With r2SCAN+U, we obtain for trigonal MgNi2F6 in P-31m, no. 162 (temp. 600 K) an intragrain lattice thermal conductivity along a for a grain size of 100 nm of 4.7 W/mK, a lattice thermal conductivity along the b axis within a single 100 nm grain of 4.7 W/mK and a lattice thermal conductivity κL of an individual 100 nm crystallite along the c axis of 3.8 W/mK.